Calculations on Si on Al's site next to Zr on Al's site in alpha-Al2O3 [R-3c] with HSE (remark: some electrons of Si_Al–Zr_Al(-3) may be the host's own; some electrons of Si_Al(-2) may be the host's own) yield a pairing energy (positive = bound) for Si_Al′′ + Zr_Al′ → (Si_Al–Zr_Al)′′′ of 1.76 eV.
With HSE, we obtain for a Sb dopant on a Ge site complexed with a Ga dopant on a Ge site in rutile germanium oxide [No. 136] a pairing energy (positive = bound) for Ga_Ge′ + Sb_Ge• → (Ga_Ge–Sb_Ge)× of 0.43 eV.
With PBE0, we obtain for a Mg dopant on a Ga site complexed with an In dopant on a Ga site in monoclinic gallia a pairing energy (positive = bound) for In_Ga× + Mg_Ga• → (In_Ga–Mg_Ga)• of 0.12 eV, a pairing energy (positive = bound) for In_Ga× + Mg_Ga× → (In_Ga–Mg_Ga)× of 0.01 eV and a pairing energy (positive = bound) for In_Ga× + Mg_Ga′ → (In_Ga–Mg_Ga)′ of 0.00 eV.
Calculations on O in an interstitial position complexed with substitutional In in diamond cubic elemental silicon with HSE yield a pairing energy (positive = bound) for In_Si× + Oᵢ× + h⁺ → (In_Si–Oᵢ)• of 0.14 eV, a pairing energy (positive = bound) for In_Si× + Oᵢ× → (In_Si–Oᵢ)× of 0.03 eV and a pairing energy (positive = bound) for In_Si′ + Oᵢ× → (In_Si–Oᵢ)′ of -0.19 eV.
Calculations on an In-site vacancy complexed with a W dopant on an In site in c-indium sesquioxide with HSE (remark: the host may rearrange around W_In–v_In(+3)) yield a pairing energy (positive = bound) for W_In••• + V_In× → (W_In–V_In)••• of 1.29 eV.
Calculations on a Zn dopant on an Al site complexed with a C dopant on a N site in wurtzite aluminium nitride [No. 186] with HSE yield a pairing energy (positive = bound) for C_N× + Zn_Al× → (C_N–Zn_Al)× of 1.13 eV, a pairing energy (positive = bound) for C_N× + Zn_Al′ → (C_N–Zn_Al)′ of 0.56 eV and a pairing energy (positive = bound) for C_N′ + Zn_Al′ → (C_N–Zn_Al)′′ of -0.70 eV.
Calculations on a Hf-site vacancy complexed with a F dopant on an O site in m-hafnium dioxide with PBE0 (remark: the host may rearrange around F_O–v_Hf(0); the host may rearrange around v_Hf(-1)) yield a pairing energy (positive = bound) for F_O• + V_Hf′ → (F_O–V_Hf)× of 1.05 eV.
Calculations on a C self-interstitial complexed with substitutional Sn in diamond (carbon) with HSE (remark: Sn_C–C_i(-2) may not be converged) yield a pairing energy (positive = bound) for Sn_C× + Cᵢ′′ → (Sn_C–Cᵢ)′′ of 3.34 eV.
With HSE, we obtain for a Zn dopant on a Ga site complexed with a Be dopant on a Ga site in zinc blende gallium(III) arsenide [No. 216] a pairing energy (positive = bound) for Be_Ga′ + Zn_Ga′ → (Be_Ga–Zn_Ga)′′ of -0.29 eV.
With HSE, we obtain for H in an interstitial position complexed with a Si-on-Hf antisite defect in hafnon (hafnium orthosilicate) (remark: the host may rearrange around Si_Hf(+2)) a pairing energy (positive = bound) for p-type limit, EF = Ev of 0.44 eV.
With r²SCAN, we obtain for As on Si's site next to S on O's site in α-quartz SiO2 [P3221] a pairing energy (positive = bound) for As_Si• + S_O× → (As_Si–S_O)• of 1.02 eV, a pairing energy (positive = bound) for As_Si× + S_O× → (As_Si–S_O)× of 1.14 eV and a pairing energy (positive = bound) for As_Si′ + S_O× → (As_Si–S_O)′ of 1.22 eV.
With PBE0, we obtain for N on O's site next to Si on La's site in hexagonal La2O3 [P-3m1] (remark: N_O–Si_La(+6) may not be converged; the host may rearrange around N_O(+5); N_O(+5) may not be converged) a pairing energy (positive = bound) for N_O••••• + Si_La• → (N_O–Si_La)•••••• of 0.92 eV.
With HSE, we obtain for a Mg dopant on a Si site complexed with a Hf dopant on a Si site in beta-trisilicon tetranitride [No. 176] (remark: the host may rearrange around Hf_Si–Mg_Si(+1)) a pairing energy (positive = bound) for Hf_Si× + Mg_Si× + h⁺ → (Hf_Si–Mg_Si)• of 0.68 eV.